DFT results

- film of cubic AcH₂(111) on hexagonal CdSe(101̄0): r2SCAN+rVV10 (remark: this method failed a lab check: work of separation) separation work 1.31 J m-2
- triclinic Bi₄O₇ [P1̄]: r2SCAN with spin–orbit coupling (remark: The undoped crystal's own electrons and holes change the coefficient by 10 μV/K or more up to 10¹⁸ per cm³ at 900 K, and the second set's often at heavier doping and lower temperature too. Those values hang on the gap, and on giving electrons and holes the same relaxation time. r2SCAN usually makes a gap too narrow. HSE06 gives these bands a gap of 2.14 eV) relaxation-time-normalized electrical conductivity of the undoped crystal at 900 K 0.0010 ×10¹⁸ per Ω m s
- K4Li4SeS3 [I4mm]: GGA-PBEsol D_calc 2.288 g/cm³, average nearest-neighbor distance 2.742 Å, a 6.110 Å, unit cell dimension c 13.97 Å, mean bond length at the Se site for 4-fold coordination 2.604 Å, mean bond length at the S site for 4-fold coordination 2.509 Å
- hexagonal Zn₅Ba [P6/mmm]: r²SCAN real relative permittivity (n² − k²) at 633 nm -5.3, Im(ε) at 633 nm 28
- monoclinic ZnLi₄Se₃ [Cc]: HSE theoretical direct gap Eg^dir 2.95 eV, theoretical Eg^SOC 2.88 eV
- trigonal HfCdN₂ [P3m1]: DFT-LDA lowest ω_opt(Γ) (< 0 if imaginary) 63.48 cm⁻¹
- orthorhombic Cr₂MgO₅ [Cmcm]: PBEsol+U density of states within about 0.4 eV of the Fermi energy 0.254 states/eV per atom, degree of spin polarisation around EF 100 %, largest on-site spin moment 1.768 μ_B
- trigonal SnHf₃CN [P3̄m1]: r²SCAN nearest-neighbour Hf–C distance 2.23 Å, nearest-neighbour Hf–N distance 2.26 Å, nearest-neighbour Hf–Sn distance 3.03 Å
- monoclinic wolframite NbScO₄, +1% uniaxial strain along [001]: GGA-PBEsol (remark: without LO-TO splitting) highest-frequency Γ mode without LO–TO splitting 805 cm⁻¹
- monoclinic Bi₂O₆S [C2/c]: r²SCAN lattice vibrational free energy at 50 K 72 meV atom⁻¹, lattice vibrational free energy at 100 K 69 meV atom⁻¹, lattice vibrational free energy at 200 K 56 meV atom⁻¹, lattice vibrational free energy at 298 K 36 meV atom⁻¹, lattice vibrational free energy at 600 K -62 meV atom⁻¹, lattice vibrational free energy at 1000 K -246 meV atom⁻¹
- tetragonal Hf₂SiAsTe₂ [P4̄m2], nanosheet, 2 layers: DFT-LDA work function Φ 4.64 eV
- SrSn2Te3 [P-3m1]: B3PW91 cell volume per atom 34.6 Å^3/atom
- monoclinic Y₆CP₂Te₃ [C2/m]: r²SCAN EFG Vzz (C) 0.16 ×10²¹ V/m², EFG asymmetry parameter η at the C site 0.38, EFG Vzz (P) 0.16 ×10²¹ V/m², EFG asymmetry parameter η at the P site 0.77
- Mn15Co4Ga [P4/mmm]: r²SCAN plasma frequency 3.24 eV, vF,rms 2.68 ×10⁵ m/s, ρλ 13.9 ×10⁻¹⁶ Ω m², min. plasma freq. 2.46 eV, maximum plasma frequency 3.56 eV, resistivity scaling figure of merit ρλ for the best axis 11.5 ×10⁻¹⁶ Ω m²
- tetragonal TcFr₄O₅ [I4]: r²SCAN EFG Vzz (Fr) -32.9 ×10²¹ V/m², EFG asymmetry parameter η at the Fr site 0.68, EFG Vzz (Tc) 32.4 ×10²¹ V/m², EFG asymmetry parameter η at the Tc site 0.00, magnitude of e²qQ/h at the Tc site 101 MHz, highest ν_NQR(Tc) 16.8 MHz
- monoclinic Sc₆AsP₂Te₃ [C2/m]: r²SCAN modulus of rigidity 55.0 GPa, modulus of elasticity 135 GPa, Poisson ratio 0.22, D_calc 4.91 g/cm³, incompressibility K 81.6 GPa, universal anisotropy factor AU 0.37